We ran r²SCAN on Ag₃GeP₇ (space group P2₁/m) and found that its number of electrons in occupied 3p states per P atom is 3.5 and its phosphorus 3p band centre (filled states only, valence band top at zero) is -4.61 eV. We ran HSE on a Cd-on-In substitution (site 2 of 3) in In₃Ga₃B₂As₈ (space group Pm) (1 in 6) and found that its computed energy gap between occupied and unoccupied states is 0.000 eV. When CePu₃Br₈ (space group C2/m) is calculated with r²SCAN+rVV10, the net magnetization is 0.0 μB per atom. When the (210) surface of BaPdSi (space group P2₁3) is calculated with r²SCAN, the vacuum work function is 3.0 eV. When CaLa₁₄Sc (space group P4/mmm) is calculated with r²SCAN, the DOS at E_F is 1.17 per eV per atom. When RbPuI₄ (space group C2/m) is calculated with r²SCAN+rVV10, the intralayer hole effective mass is 16 m₀, the hole DOS effective mass is 8.9 m₀, the VB effective density of states at 300 K is 6.7e+20 per cm³, the energy separation to the next valence band of the same spin is 0.00 eV and the energy distance to the opposite-spin VBM is 0.72 eV. We ran r²SCAN on AgBi(SO₄)₂ (space group R3̄) (remark: has imaginary modes) and found that its frequency of the most unstable phonon mode is -59 1/cm, its highest lattice vibrational frequency is 1279 1/cm and its maximum longitudinal phonon frequency at the Gamma point is 1279 1/cm. When Ga₂GeO₅ (space group Pnnm) is calculated with r²SCAN+U, the computed direct band gap is 3.29 eV. We ran r²SCAN with HSE06 band edges on P on S's site in monoclinic Ga2S3 (space group Cc) (site 4a at 0.36 0.41 0.12) and found that its transition level ε(+/0) measured from the VBM is 0.12 eV, its transition level ε(+/0) measured down from the CBM is 2.83 eV, its transition level ε(0/-) measured from the VBM is 0.86 eV and its transition level ε(0/-) measured down from the CBM is 2.09 eV. We ran r²SCAN+rVV10 on Ga12SbAs2P9 (space group P31m) and found that its volume is 21 Å3/atom. When ZrFe4Zn8 (space group I4/mmm) is calculated with r²SCAN, the L* is 78, the redness (a*) is 0.00, the color parameter b* is -1 and the chroma (C*_ab) is 1. When Ni₅SnO₈ (space group Cmmm) is calculated with r²SCAN+U, the density is 6.08 g/cm³ and the energy relative to competing phases is 86 meV/atom. We ran r²SCAN+rVV10 on Y₈GaGe₃Se₄ (space group R3̄m) and found that its number of electrons in occupied 4s states per Ge atom is 1.4, its centroid of the occupied Ge 4s PDOS (E_F = 0) is -7.96 eV, its number of electrons in occupied 4p states per Ge atom is 3.2, its centroid of the occupied Ge 4p PDOS (E_F = 0) is -1.51 eV, its number of electrons in occupied 4p states per Se atom is 4.6 and its centroid of the occupied Se 4p PDOS (E_F = 0) is -4.18 eV. When SnGe3Si6 (space group R3m) (+1.2% biaxial strain in the (0001) plane) is calculated with GGA-PBEsol, the E_strain is 3.381 meV/atom and the mean biaxial stress (tension positive) is 2.030 GPa. When Sr₂ZnGe₂O₇ (space group P4̄2₁m) is calculated with r²SCAN, the energy above the convex hull is 0.0 meV/atom, the cohesive energy E_c is 5.12 eV per atom and the density is 4.67 g/cm³. When Ca₃Zn₂As₄ (space group C2/m) is calculated with r²SCAN (remark: metallic, and in good metals electrons carry most of the heat), the Pugh's ductility index (B/G) is 1.65, the longitudinal sound velocity is 4.75 km/s, the transverse sound velocity is 2.75 km/s, the mean acoustic wave velocity is 3.05 km/s, the Θ_D is 323 K and the minimum lattice contribution to the thermal conductivity is 0.72 W/(m·K). When C2H7N4SBr (space group P-1) is calculated with r²SCAN+rVV10, the heat capacity per unit mass at constant volume and 298 K is 0.839 kJ/(kg K). When Ba3ZrRu2O9 (space group P63/mmc) is calculated with r²SCAN, the unscreened free-carrier plasma energy ħω_p is 0.97 eV, the minimum unscreened ħω_p over polarizations is 0.60 eV, the lowest plasmon energy ħω_pl is 2.38 eV, the optical transparency window width ΔE above the plasmon is 0.00 eV, the opaque-surface solar absorptance α_sol is 79 % and the fraction of daylight transmitted by a 10-nm-thick film is 82 %. When a native F interstitial in Cs₂HfF₆ (space group P3̄m1) is calculated with r²SCAN with HSE06 band edges (remark: further charges may be stable), the transition level ε(0/-) measured from the VBM is 4.30 eV and the transition level ε(0/-) measured down from the CBM is 5.28 eV. When Sr₈Co₈O₂₃ (space group Fmm2) is calculated with r²SCAN+U, the closest Co–O contact distance is 1.77 angstrom and the closest Sr–O contact distance is 2.54 angstrom. When C₆H₉IS₃ (space group P1̄) is calculated with HSE, the computed direct band gap is 3.75 eV, the computed fundamental gap including spin–orbit effects is 3.47 eV and the computed lowest direct bandgap including spin-orbit interaction is 3.51 eV. We ran r²SCAN+U on BaCr₂O₄ (space group Pmmn) and found that its mass-specific heat capacity at 300 K is 0.442 kJ/(kg K). We ran DFT-LDA on MgCdZn2S4 (space group P-42m) (-2% biaxial strain in the (001) plane) and found that its softest optical mode frequency at q = 0 (negative if unstable) is 61.67 1/cm. When TlInB₂O₆ (space group R3̄) (-2% biaxial strain in the (11-20) plane) is calculated with DFT-LDA, the reciprocal of the direction-averaged inverse hole effective mass is 1.287 m₀, the E_strain is 6.483 meV/atom and the mean biaxial stress (tension positive) is -4.912 GPa. When MnTi(SO₄)₃ (space group R3c) is calculated with r²SCAN+U and HSE06, the frequency of the highest polar LO mode is 1307 1/cm. We ran r²SCAN+SOC on NaPdIO₆ (space group P3̄1c) and found that its r2SCAN E_g w/ SOC is 2.12 eV. We ran r²SCAN+U+rVV10 on InTi2I6 (space group C2) and found that its m_h* (21° from c) is 5.8 m₀, its m*_h,b is 6.1 m₀ and its m* of holes at 21° from the normal to (100) is 16 m₀. We ran HSE on Na₃LiSn₂O₆ (space group C2/m) and found that its computed band gap is 4.6 eV. We ran BEEF-vdW on RbTiO(PO4) (space group Pna21) and found that its ΔE_f is -2.6 eV per atom. When Ti₄Co₃ (space group R3̄) is calculated with r²SCAN, the plasma frequency is 2.55 eV, the root-mean-square Fermi velocity is 2.16 ×10⁵ m/s, the product of electrical resistivity ρ and carrier mean free path λ is 18.7 ×10⁻¹⁶ Ω m², the lowest Drude plasma frequency is 2.49 eV, the ħω_p (max) is 2.66 eV and the product of bulk resistivity and mean free path (ρ_0λ) along the optimal axis is 17.3 ×10⁻¹⁶ Ω m². We ran HSE on MgZnS₂ (space group I4̄2d) (+3% uniaxial strain along [110], other dimensions held) and found that its computed band gap is 3.7 eV. We ran r²SCAN on GaAlN₂ (space group P3m1) and found that its lattice dilation term of the bandgap temperature coefficient at 300 K is -0.09 meV/K, its thermal-expansion term of the zero-point band-gap renormalisation is -63 meV and its band gap shift at 300 K due to zero-point and thermal lattice expansion is -74 meV.